DFT-r2SCAN gives orthorhombic Gd1 Mn1 Se3 Tl1 (Cmcm, no. 63) a mean Gd spin magnetic moment including the spin polarization it induces of 6.99 Bohr magnetons and a mean Mn spin magnetic moment including the spin polarization it induces of 4.85 Bohr magnetons.

DFT-r2SCAN gives rhombohedral Mn1 Ni2 O6 Sn1 (R3, no. 146) a mean Mn spin magnetic moment including the spin polarization it induces of 2.96 Bohr magnetons.

r2SCAN+U predicts that triclinic F6 Mn1 Nb1 (P-1, no. 2) has a mean Mn spin magnetic moment including the spin polarization it induces of 5 Bohr magnetons and a mean Nb spin magnetic moment including the spin polarization it induces of 1 Bohr magnetons.

DFT-r2SCAN gives Zr2TiSi2 (P4/mbm) a mean Ti spin magnetic moment including the spin polarization it induces of 1.28 Bohr magnetons.

r2SCAN+U gives tetragonal Ag2 F6 Mn1 (P4₂/mnm, no. 136) a mean Mn spin magnetic moment including the spin polarization it induces of 3 Bohr magnetons.

r2SCAN+U gives cubic Ba2 Cr1 O6 Y1 (Fm-3m, no. 225) a mean Cr spin magnetic moment including the spin polarization it induces of 1 Bohr magnetons.

DFT-r2SCAN gives tetragonal Al1 In1 Sc2 (P4/mmm, no. 123) a mean Sc spin magnetic moment including the spin polarization it induces of 0.42 Bohr magnetons.

r2SCAN+U gives orthorhombic Ba1 Co1 F5 (P2₁2₁2₁, no. 19) a mean Co spin magnetic moment including the spin polarization it induces of 4 Bohr magnetons.

DFT-r2SCAN gives monoclinic Gd1 H1 O5 S1 (P2₁/c, no. 14) a mean Gd spin magnetic moment including the spin polarization it induces of 7 Bohr magnetons.

DFT-r2SCAN gives triclinic Ag1 Ni2 O6 Te1 (P1, no. 1) a mean Ag spin magnetic moment including the spin polarization it induces of 0.82 Bohr magnetons.